| compound | space group | theory | remark | Pugh's ductility index (B/G) | longitudinal speed of sound [km/s] | S-wave velocity V_S [km/s] | average sound velocity [km/s] | θ_Debye [K] | lower limit of lattice thermal conductivity [W/(m·K)] |
|---|---|---|---|---|---|---|---|---|---|
| Bi4SeS2 | R-3m | r2SCAN+rVV10 | metallic, and in good metals electrons carry most of the heat | 2.18 | 2.79 | 1.49 | 1.66 | 161 | 0.34 |
| CaCuSi2 | P2_1/m | r²SCAN | metallic, and in good metals electrons carry most of the heat | 1.45 | 6.58 | 3.94 | 4.36 | 499 | 1.2 |
| W2O2(PO4)(P2O7) | P-1 | r2SCAN+U | - | 1.20 | 4.22 | 2.65 | 2.92 | 357 | 0.90 |
| Ca6In5Ga | Cmmm | r²SCAN | metallic, and in good metals electrons carry most of the heat | 1.63 | 3.98 | 2.32 | 2.57 | 253 | 0.52 |
| ScTi3Sn2N2 | P3m1 | r²SCAN | metallic, and in good metals electrons carry most of the heat | 1.63 | 6.32 | 3.67 | 4.07 | 492 | 1.2 |
| RhTi2Te4 | C2/m | r²SCAN | metallic, and in good metals electrons carry most of the heat | 1.71 | 4.08 | 2.34 | 2.60 | 270 | 0.59 |
| Mg2PSe | R3m | r²SCAN | - | 1.74 | 5.96 | 3.40 | 3.78 | 417 | 0.98 |
| Mg4ZrPt5 | P4/mmm | r²SCAN | metallic, and in good metals electrons carry most of the heat | 2.52 | 4.15 | 2.11 | 2.37 | 280 | 0.73 |
| Ca2MgAu3Ga4 | P-4m2 | r²SCAN | metallic, and in good metals electrons carry most of the heat | 3.53 | 3.60 | 1.63 | 1.84 | 201 | 0.51 |
| Sc2Mo4Al3C3 | Cmcm | r²SCAN | metallic, and in good metals electrons carry most of the heat | 1.67 | 7.25 | 4.18 | 4.64 | 571 | 1.5 |
| C10H10N2O3 | P-1 | r2SCAN+rVV10 | - | 2.54 | 4.54 | 2.31 | 2.59 | 379 | 1.2 |
| Pd2Zn3Al2 | C2/m | r²SCAN | metallic, and in good metals electrons carry most of the heat | 2.55 | 5.19 | 2.63 | 2.95 | 364 | 1.0 |
| Ti3GaC | P4/mbm | r²SCAN | metallic, and in good metals electrons carry most of the heat | 1.65 | 7.52 | 4.36 | 4.83 | 594 | 1.5 |
| LaNiPdGa | R3m | r²SCAN | metallic, and in good metals electrons carry most of the heat | 3.15 | 4.03 | 1.90 | 2.14 | 237 | 0.60 |
| ZnGaAlTe3Se | P1 | r2SCAN+rVV10 | - | 1.66 | 3.69 | 2.13 | 2.37 | 230 | 0.47 |
| AlCrO4 | Cmmm | r2SCAN+U | - | 1.62 | 9.61 | 5.60 | 6.21 | 886 | 2.7 |